PET-OMAD-S (machine-learned potential) predicts that monoclinic PTeS in C2/m, No. 12 has a cell volume V of 281.1 Å³, a number of atoms in the cell of 12 and a volume per atom of 23.43 Å³.
HSE06 gives monoclinic calcium manganese oxide (Ca2Mn3O8) in C2/m, No. 12 (remark: not the ground state) a cell volume V of 297.1 Å³ and a number of atoms in the cell of 26.
vdW-DF3-opt1 gives orthorhombic ScBiOS2 in Ima2, No. 46 a cell volume V (20 atoms) of 373.0 Å³.
LDA gives tetragonal tantalum phosphide in I4_1md, No. 109 a cell volume V (Z = 4) of 122.2 Å³.
r2SCAN-L gives orthorhombic intermetallic NbAl in Pnma, No. 62 a cell volume V of 133.5 Å³ and a number of formula units Z of 4.
PBEsol predicts that tetragonal silver gallium telluride in I-42d, No. 122 has a cell volume V of 477.2 Å³ and a number of formula units Z of 4.
r2SCAN+D3(BJ)-ATM predicts that Cd2Zn3S3Se2 in Imm2 has a cell volume V of 455.4 Å³, a number of formula units Z of 2 and a volume per atom of 22.77 Å³.
rVV10 gives monoclinic chromium thiophosphate in C2/m, No. 12 a cell volume V of 492.7 Å³ and a number of atoms in the cell of 24.
r2SCAN gives hexagonal intermetallic TaRuGa in P-62m, No. 189 a cell volume V of 138.5 Å³ and a number of atoms in the cell of 9.
r2SCAN predicts that trigonal palladium hydride (Pd3H2) in P-3m1, No. 164 has a cell volume V of 49.80 Å³, a number of formula units Z of 1 and a volume per atom of 9.960 Å³.
PET-MAD-S 1.6 (machine-learned potential) gives hexagonal indium(III) sulfide in P6_1, No. 169 a cell volume V (30 atoms) of 790.0 Å³ and a volume per atom of 26.33 Å³.
PBEsol predicts that 9R lithium metal in R-3m, No. 166 has a cell volume V (hexagonal axes) of 182.2 Å³ and a number of atoms in the cell of 9.